r2SCAN + SOC run on Sc2Co3Cu (R-3m, rhombohedral) finished: orbital moments (spins along c, Sc) = -0.004 μB, orbital moments (spins along c, Co) = 0.062 μB, orbital moments (spins along a, Co) = 0.059 μB
r2SCAN meta-GGA run on TiW7 (P4/mmm) finished: lattice constant a = 4.475 Å, lattice constant c = 6.320 Å
r2SCAN meta-GGA run on SrLa2Ni (R3m, rhombohedral) finished: unscreened plasma energy of free electrons = 2.38 eV, least unscreened plasma energy over polarisations = 2.07 eV, lowest plasmon = 9.13 eV, plasmonic quality −ε1/ε2 at 633 nm = 0.45, sunlight absorbed by an opaque piece = 43 %, daylight through a 10 nm film = 40 %
HISS run on TiNbMo6 (P4/mmm, tetragonal) finished: density of states within about 0.4 eV of the Fermi level = 0.523 states/eV per atom
r2SCAN meta-GGA run on KAlS3 (Cmc21, orthorhombic) finished: mean electronic relative permittivity = 5.962, long-wavelength refractive index (mean over directions) = 2.442
r2SCAN with HSE06 band edges run on monoclinic gallium sesquisulfide, magnesium-on-gallium substitution, site at 0 0.07 0, multiplicity 4, Wyckoff letter a (remark: further charges may be stable) finished: transition level above valence band (0/-1) = 0.86 eV, transition level below conduction band (0/-1) = 2.08 eV
r2SCAN + SOC run on ordered AgSn0.5Si0.5S2 (Pmn21, orthorhombic) finished: undoped Seebeck coefficient (a, 900 K) = 604 μV/K, undoped Seebeck coefficient (b, 900 K) = 63 μV/K, undoped Seebeck coefficient (c, 900 K) = -939 μV/K
r2SCAN meta-GGA run on Na2H4Te2O7 (101) surface (P-1, triclinic), top layer TeO, then O finished: tensile surface stress averaged over directions = -0.2 N/m